Mg2CdZn2Te5 (I-4m2) by r²SCAN+rVV10 → vibrational free energy at 50 K 24 meV atom⁻¹, vibrational free energy at 100 K 17 meV atom⁻¹, vibrational free energy at 200 K -9 meV atom⁻¹, vibrational free energy at 298 K -46 meV atom⁻¹, vibrational free energy at 600 K -204 meV atom⁻¹, vibrational free energy at 1000 K -473 meV atom⁻¹
Ba$_2$ZnO$_3$ (C2/c, monoclinic) by r²SCAN → vibrational free energy at 50 K 41 meV atom⁻¹, vibrational free energy at 100 K 38 meV atom⁻¹, vibrational free energy at 200 K 21 meV atom⁻¹, vibrational free energy at 298 K -5 meV atom⁻¹, vibrational free energy at 600 K -127 meV atom⁻¹, vibrational free energy at 1000 K -346 meV atom⁻¹
MgNb$_4$O$_{10}$ (P1, triclinic) by r²SCAN → vibrational free energy at 50 K 71 meV atom⁻¹, vibrational free energy at 100 K 70 meV atom⁻¹, vibrational free energy at 200 K 63 meV atom⁻¹, vibrational free energy at 298 K 49 meV atom⁻¹, vibrational free energy at 600 K -30 meV atom⁻¹, vibrational free energy at 1000 K -189 meV atom⁻¹
BaEu$_2$ZnO$_5$ (Pnma, orthorhombic) by r²SCAN → vibrational free energy at 50 K 46 meV atom⁻¹, vibrational free energy at 100 K 44 meV atom⁻¹, vibrational free energy at 200 K 30 meV atom⁻¹, vibrational free energy at 298 K 7 meV atom⁻¹, vibrational free energy at 600 K -104 meV atom⁻¹, vibrational free energy at 1000 K -309 meV atom⁻¹
PtScTaO$_6$ (P4$_2$nm, tetragonal) by r²SCAN → vibrational free energy at 50 K 72 meV atom⁻¹, vibrational free energy at 100 K 70 meV atom⁻¹, vibrational free energy at 200 K 62 meV atom⁻¹, vibrational free energy at 298 K 48 meV atom⁻¹, vibrational free energy at 600 K -33 meV atom⁻¹, vibrational free energy at 1000 K -194 meV atom⁻¹
MgZnSe2 (P-4m2) by r²SCAN+rVV10 → vibrational free energy at 50 K 32 meV atom⁻¹, vibrational free energy at 100 K 27 meV atom⁻¹, vibrational free energy at 200 K 7 meV atom⁻¹, vibrational free energy at 298 K -23 meV atom⁻¹, vibrational free energy at 600 K -159 meV atom⁻¹, vibrational free energy at 1000 K -399 meV atom⁻¹
FePd2O6 (P-31m) by r²SCAN+rVV10 → vibrational free energy at 50 K 73 meV atom⁻¹, vibrational free energy at 100 K 72 meV atom⁻¹, vibrational free energy at 200 K 65 meV atom⁻¹, vibrational free energy at 298 K 51 meV atom⁻¹, vibrational free energy at 600 K -24 meV atom⁻¹, vibrational free energy at 1000 K -180 meV atom⁻¹
double perovskite Ba$_2$NdNbO$_6$ by r²SCAN → vibrational free energy at 50 K 49 meV atom⁻¹, vibrational free energy at 100 K 46 meV atom⁻¹, vibrational free energy at 200 K 31 meV atom⁻¹, vibrational free energy at 298 K 6 meV atom⁻¹, vibrational free energy at 600 K -107 meV atom⁻¹, vibrational free energy at 1000 K -314 meV atom⁻¹